Crystal  Space group  Functional  Result
AgAuCu₃In  P3m1  DFT-PBEsol  unit-cell volume (Z = 1) 88.08 Å³
AgFeF₄  R3̄  DFT-r2SCAN  unit-cell volume (hexagonal axes) 709.0 Å³; number of formula units Z 9
rock-salt TaC  Fm-3m  DFT-PBEsol  unit-cell volume (Z = 4) 87.74 Å³
ZrSnO₄  I4₁md  DFT (LDA)  unit-cell volume 289.6 Å³; number of atoms in the cell 24; volume per atom 12.07 Å³
Mn₄Ni₇Zn  P4/mmm  DFT-r2SCAN  unit-cell volume 277.7 Å³; number of atoms in the cell 24; volume per atom 11.57 Å³
CsAlO₂ (caesium aluminate)  Fd3̄m  DFT-r2SCAN  unit-cell volume (32 atoms) 536.6 Å³; volume per atom 16.77 Å³
CuTlSe₂  P4̄m2  DFT-PBEsol  unit-cell volume (Z = 1) 100.8 Å³; volume per atom 25.21 Å³
WRu3AlGa  I4/mmm  DFT-PBEsol  unit-cell volume (Z = 4) 329.3 Å³; volume per atom 13.72 Å³